DFT results

With PET-MAD-S 1.6 (machine-learned potential), we obtain for Pd₅Cu₄ [#139] ((100) biaxial strain, ε = +2%) a total energy per atom referenced to zero strain of 7.313 meV atom⁻¹ and a direction-averaged in-plane stress σ_ip (positive for tension) of 4.294 GPa.
Calculations on HfNiGa [P-62m] (+3% biaxial strain in the (0001) plane) with PET-OMat-S (machine-learned potential) yield a total energy per atom referenced to zero strain of 10.57 meV atom⁻¹ and a direction-averaged in-plane stress σ_ip (positive for tension) of 3.755 GPa.
With r2SCAN, we obtain for Ni₃Ag₃Sn₂ [#99] ((001) biaxial strain, ε = -1.2%) (remark: doubtful) a total energy per atom referenced to zero strain of 0.600 meV atom⁻¹.
Calculations on GaAl₃N₂P₂ [#6] (+4.5% [001] uniaxial strain) with MACE-MPA-0 (machine-learned potential) yield a total energy per atom referenced to zero strain of 12.33 meV atom⁻¹ and a uniaxial stress (+ tensile, − compressive) of 5.780 GPa.
Calculations on GaAl₃PAs₃ [#8] ((010) biaxial strain, ε = -1%) with GFN1-xTB (tight binding) yield a total energy per atom referenced to zero strain of 1.710 meV atom⁻¹ and a direction-averaged in-plane stress σ_ip (positive for tension) of -1.253 GPa.
Calculations on Al4P2AsSb [Amm2] (+0.75% biaxial strain in the (001) plane) with PET-OMAD-S (machine-learned potential) yield a total energy per atom referenced to zero strain of 0.787 meV atom⁻¹ and a direction-averaged in-plane stress σ_ip (positive for tension) of 0.734 GPa.
Calculations on Pb₄HgTe₅ [#139] ((001) biaxial strain, ε = +1%) with PBEsol yield a total energy per atom referenced to zero strain of 2.063 meV atom⁻¹ and a direction-averaged in-plane stress σ_ip (positive for tension) of 1.077 GPa.
With rigid-ion Morse (force field), we obtain for tialite (Al₂TiO₅) (-1% [001] uniaxial strain) (remark: doubtful: it relaxed to a cell whose proportions differ from the given one's by over 8%) a total energy per atom referenced to zero strain of 0.549 meV atom⁻¹ and a uniaxial stress (+ tensile, − compressive) of -1.778 GPa.
With AM05, we obtain for AlSiCN [#156] (uniaxial strain ∥ [11-20]: -2.4%, transverse dimensions constant) a total energy per atom referenced to zero strain of 8.718 meV atom⁻¹ and a uniaxial stress (+ tensile, − compressive) of -11.20 GPa.
With MACE-MPA-0 (machine-learned potential), we obtain for NbSiAs [#129] ((110) biaxial strain, ε = -3%) a total energy per atom referenced to zero strain of 39.82 meV atom⁻¹ and a direction-averaged in-plane stress σ_ip (positive for tension) of -13.53 GPa.
Calculations on Co₅Ni₂Si₂Ge₂ [#156] (uniaxial strain ∥ [11-20]: +2%, transverse dimensions constant) with PBEsol (remark: doubtful) yield a total energy per atom referenced to zero strain of 4.398 meV atom⁻¹.
Calculations on Ge₄Sb₂S₇ [#166] (-3% [1-100] uniaxial strain) with rev-vdW-DF2 yield a total energy per atom referenced to zero strain of 5.638 meV atom⁻¹ and a uniaxial stress (+ tensile, − compressive) of -2.711 GPa.
Calculations on 2H-SiGe (under +2.4% shear between [11-20] and [0001]) with PBEsol yield a total energy per atom referenced to zero strain of 1.709 meV atom⁻¹ and a τ of 1.074 GPa.
Calculations on Rb₂LiRhBr₆ [#164] (+2% [11-20] uniaxial strain) with r2SCAN yield a total energy per atom referenced to zero strain of 0.845 meV atom⁻¹ and a uniaxial stress (+ tensile, − compressive) of 0.432 GPa.
Calculations on Fe2NiB [I-4] (+4.5% uniaxial strain along [100], other dimensions held) with PET-OMat-S (machine-learned potential) yield a total energy per atom referenced to zero strain of 14.73 meV atom⁻¹ and a uniaxial stress (+ tensile, − compressive) of 10.61 GPa.
With PET-OMat-S (machine-learned potential), we obtain for Co₅Ge₃ [#65] ((010) biaxial strain, ε = +1.2%) a total energy per atom referenced to zero strain of 3.158 meV atom⁻¹ and a direction-averaged in-plane stress σ_ip (positive for tension) of 3.510 GPa.